Simulation summary

## CaZn5Al2 (space group Immm)
DFT (r2SCAN) results
electrons per atom (filled shells, Zn 3d): 10
band centre from the Fermi level (filled shells, Zn 3d): -7.72 eV
electrons per atom (filled shells, Al 3p): 3.4
band centre from the Fermi level (filled shells, Al 3p): -2.98 eV

## C$_{13}$H$_{8}$Br$_{3}$NO (space group P$\bar{1}$)
r2SCAN+rVV10 results
electrons per atom (filled shells, N 2p): 3.5
band centre from the valence band top (filled shells, N 2p): -4.32 eV
electrons per atom (filled shells, Br 4p): 5.0
band centre from the valence band top (filled shells, Br 4p): -2.63 eV

## Ba$_{3}$CaNp$_{2}$O$_{9}$ (space group C2)
r2SCAN+U results
electrons per atom (filled shells, O 2p): 4.9
band centre from the valence band top (filled shells, O 2p): -2.97 eV

## K$_{2}$LaAtO$_{6}$ (space group Fm$\bar{3}$m)
DFT (r2SCAN) results
electrons per atom (filled shells, At 6p): 1.5
band centre from the valence band top (filled shells, At 6p): -4.99 eV
electrons per atom (filled shells, O 2p): 4.9
band centre from the valence band top (filled shells, O 2p): -1.57 eV

## ordered Cs$_{0.5}$Rb$_{0.125}$K$_{0.375}$Br (space group R$\bar{3}$m)
r2SCAN+rVV10 results
electrons per atom (filled shells, Br 4p): 5.8
band centre from the valence band top (filled shells, Br 4p): -0.38 eV

## PbScPuO$_{6}$ (space group P$\bar{3}$1c)
r2SCAN+U results
electrons per atom (filled shells, Pu 6d): 1.6
band centre from the valence band top (filled shells, Pu 6d): -3.75 eV
electrons per atom (filled shells, Pu 5f): 4.7
band centre from the valence band top (filled shells, Pu 5f): -2.27 eV
electrons per atom (filled shells, O 2p): 4.6
band centre from the valence band top (filled shells, O 2p): -2.56 eV

## titanium(III) oxybromide (space group Pmmn)
r2SCAN+U+rVV10 results
electrons per atom (filled shells, Ti 3d): 2.2
band centre from the valence band top (filled shells, Ti 3d): -2.89 eV
electrons per atom (filled shells, O 2p): 5.0
band centre from the valence band top (filled shells, O 2p): -4.93 eV
electrons per atom (filled shells, Br 4p): 5.4
band centre from the valence band top (filled shells, Br 4p): -3.05 eV

## YGa$_{4}$ (space group Imma)
DFT (r2SCAN) results
electrons per atom (filled shells, Y 4d): 2.3
band centre from the Fermi level (filled shells, Y 4d): -2.74 eV
electrons per atom (filled shells, Ga 4s): 1.1
band centre from the Fermi level (filled shells, Ga 4s): -6.22 eV
electrons per atom (filled shells, Ga 4p): 2.0
band centre from the Fermi level (filled shells, Ga 4p): -3.84 eV

## La$_{2}$YB$_{10}$O$_{19}$ (space group C2)
DFT (r2SCAN) results
electrons per atom (filled shells, B 2p): 0.6
band centre from the Fermi level (filled shells, B 2p): -10.06 eV
electrons per atom (filled shells, O 2p): 4.0
band centre from the Fermi level (filled shells, O 2p): -8.27 eV

## AuGeAs$_{2}$ (space group I$\bar{4}$2d)
DFT (r2SCAN) results
electrons per atom (filled shells, Au 5d): 9.5
band centre from the Fermi level (filled shells, Au 5d): -4.64 eV
electrons per atom (filled shells, Ge 4s): 1.4
band centre from the Fermi level (filled shells, Ge 4s): -9.28 eV
electrons per atom (filled shells, Ge 4p): 2.4
electrons per atom (filled shells, As 4s): 1.7

## Sr$_{2}$Pd$_{6}$GaP (space group R$\bar{3}$m)
DFT (r2SCAN) results
electrons per atom (filled shells, Pd 4d): 9.4
band centre from the Fermi level (filled shells, Pd 4d): -2.79 eV
electrons per atom (filled shells, Ga 4s): 1.2
band centre from the Fermi level (filled shells, Ga 4s): -6.92 eV
electrons per atom (filled shells, Ga 4p): 2.4
band centre from the Fermi level (filled shells, Ga 4p): -2.62 eV

## beta-calcium metaphosphate
DFT (r2SCAN) results
electrons per atom (filled shells, P 3p): 1.1
band centre from the valence band top (filled shells, P 3p): -5.55 eV
electrons per atom (filled shells, O 2p): 5.1
band centre from the valence band top (filled shells, O 2p): -2.66 eV

## AcCH (space group C2/m)
DFT (r2SCAN) results
electrons per atom (filled shells, Ac 6d): 1.8
band centre from the Fermi level (filled shells, Ac 6d): -3.28 eV
electrons per atom (filled shells, Ac 5f): 0.3
band centre from the Fermi level (filled shells, Ac 5f): -3.56 eV
electrons per atom (filled shells, C 2p): 3.0
band centre from the Fermi level (filled shells, C 2p): -4.60 eV

## MgSiSe$_{3}$ (space group P2$_{1}$/c)
r2SCAN+rVV10 results
electrons per atom (filled shells, Si 3p): 2.3
electrons per atom (filled shells, Se 4p): 4.7
band centre from the valence band top (filled shells, Se 4p): -2.43 eV

## ScAg6Zn8 (space group R-3)
DFT (r2SCAN) results
electrons per atom (filled shells, Sc 3d): 2.1
band centre from the Fermi level (filled shells, Sc 3d): -1.94 eV
electrons per atom (filled shells, Ag 4d): 9.8
band centre from the Fermi level (filled shells, Ag 4d): -5.25 eV
electrons per atom (filled shells, Zn 3d): 10
band centre from the Fermi level (filled shells, Zn 3d): -7.76 eV

## Y2CuAu4Ga3 (space group P-4m2)
DFT (r2SCAN) results
electrons per atom (filled shells, Ga 4s): 1.3
band centre from the Fermi level (filled shells, Ga 4s): -6.94 eV
electrons per atom (filled shells, Ga 4p): 2.6
band centre from the Fermi level (filled shells, Ga 4p): -3.28 eV

## Sr2Sb2S5 (space group P21/c)
r2SCAN+rVV10 results
electrons per atom (filled shells, Sb 5s): 1.8
band centre from the valence band top (filled shells, Sb 5s): -8.25 eV
electrons per atom (filled shells, Sb 5p): 2.5
electrons per atom (filled shells, S 3p): 5.0
band centre from the valence band top (filled shells, S 3p): -2.02 eV

## RbCuUS4 (space group P-1)
DFT (r2SCAN) results
electrons per atom (filled shells, Rb 4p): 6.0
band centre from the valence band top (filled shells, Rb 4p): -10.66 eV
electrons per atom (filled shells, Cu 3d): 9.6
band centre from the valence band top (filled shells, Cu 3d): -2.15 eV
electrons per atom (filled shells, U 6d): 2.6
electrons per atom (filled shells, U 5f): 2.8

## La$_{2}$PdPt$_{3}$Si$_{4}$ (space group P$\bar{4}$m2)
DFT (r2SCAN) results
electrons per atom (filled shells, Pt 5d): 8.9
band centre from the Fermi level (filled shells, Pt 5d): -4.31 eV
electrons per atom (filled shells, Si 3p): 2.8
band centre from the Fermi level (filled shells, Si 3p): -3.78 eV

## RbK4CuAs2 (space group P63/mmc)
r2SCAN+rVV10 results
electrons per atom (filled shells, Rb 4p): 6.0
band centre from the valence band top (filled shells, Rb 4p): -12.41 eV
electrons per atom (filled shells, K 3p): 6.0
band centre from the valence band top (filled shells, K 3p): -14.94 eV
electrons per atom (filled shells, Cu 3d): 9.8
band centre from the valence band top (filled shells, Cu 3d): -2.02 eV

## ErCuO$_{3}$ (space group Pbcm)
DFT (r2SCAN) results
electrons per atom (filled shells, Er 5d): 1.2
band centre from the valence band top (filled shells, Er 5d): -2.98 eV
electrons per atom (filled shells, Cu 3d): 9.0
band centre from the valence band top (filled shells, Cu 3d): -3.04 eV
electrons per atom (filled shells, O 2p): 4.9
band centre from the valence band top (filled shells, O 2p): -2.42 eV

## SrPtAs (space group P$\bar{6}$m2)
DFT (r2SCAN) results
electrons per atom (filled shells, Pt 5d): 9.2
band centre from the Fermi level (filled shells, Pt 5d): -3.08 eV
electrons per atom (filled shells, As 4s): 1.7
band centre from the Fermi level (filled shells, As 4s): -11.24 eV
electrons per atom (filled shells, As 4p): 4.1
band centre from the Fermi level (filled shells, As 4p): -3.16 eV

## GdFeB$_{4}$ (space group Pbam)
DFT (r2SCAN) results
electrons per atom (filled shells, B 2p): 2.5
band centre from the Fermi level (filled shells, B 2p): -4.40 eV

## NiIn(BO$_{3}$)$_{2}$ (space group P$\bar{1}$)
r2SCAN+U results
electrons per atom (filled shells, B 2p): 1.0
band centre from the valence band top (filled shells, B 2p): -4.85 eV
electrons per atom (filled shells, O 2p): 4.9
band centre from the valence band top (filled shells, O 2p): -3.29 eV

## Nb$_{2}$Fe$_{3}$Ge (space group P6$_{3}$/mmc)
DFT (r2SCAN) results
electrons per atom (filled shells, Ge 4p): 3.2
band centre from the Fermi level (filled shells, Ge 4p): -4.12 eV

## CaLaAg$_{4}$ (space group F$\bar{4}$3m)
DFT (r2SCAN) results
electrons per atom (filled shells, La 5d): 2.6
band centre from the Fermi level (filled shells, La 5d): -1.82 eV
electrons per atom (filled shells, La 4f): 0.1
band centre from the Fermi level (filled shells, La 4f): -2.00 eV
electrons per atom (filled shells, Ag 4d): 9.8
band centre from the Fermi level (filled shells, Ag 4d): -4.90 eV

## NbIrGa (space group P-62m)
DFT (r2SCAN) results
electrons per atom (filled shells, Nb 4d): 4.2
band centre from the Fermi level (filled shells, Nb 4d): -2.99 eV
electrons per atom (filled shells, Ir 5d): 7.9
band centre from the Fermi level (filled shells, Ir 5d): -3.69 eV
electrons per atom (filled shells, Ga 4s): 1.1
band centre from the Fermi level (filled shells, Ga 4s): -7.81 eV

## Ti2MoNi (space group P4/mmm)
DFT (r2SCAN) results
electrons per atom (filled shells, Ti 3d): 2.9
band centre from the Fermi level (filled shells, Ti 3d): -1.86 eV
electrons per atom (filled shells, Mo 4d): 5.5
band centre from the Fermi level (filled shells, Mo 4d): -1.91 eV
electrons per atom (filled shells, Ni 3d): 8.8
band centre from the Fermi level (filled shells, Ni 3d): -2.30 eV

## MgRh$_{2}$Si$_{2}$ (space group I4/mmm)
DFT (r2SCAN) results
electrons per atom (filled shells, Rh 4d): 8.5
band centre from the Fermi level (filled shells, Rh 4d): -3.50 eV
electrons per atom (filled shells, Si 3p): 3.0
band centre from the Fermi level (filled shells, Si 3p): -4.35 eV

## tolovkite (IrSbS)
DFT (r2SCAN) results
electrons per atom (filled shells, S 3p): 4.5
band centre from the valence band top (filled shells, S 3p): -4.11 eV

## rubidium hexafluoroantimonate (space group R$\bar{3}$)
DFT (r2SCAN) results
electrons per atom (filled shells, F 2p): 5.6
band centre from the valence band top (filled shells, F 2p): -1.16 eV

## Ti$_{2}$IrZn$_{2}$ (space group Cmmm)
DFT (r2SCAN) results
electrons per atom (filled shells, Ti 3d): 3.0
band centre from the Fermi level (filled shells, Ti 3d): -1.75 eV
electrons per atom (filled shells, Ir 5d): 8.1
band centre from the Fermi level (filled shells, Ir 5d): -3.02 eV
electrons per atom (filled shells, Zn 3d): 9.9
band centre from the Fermi level (filled shells, Zn 3d): -7.44 eV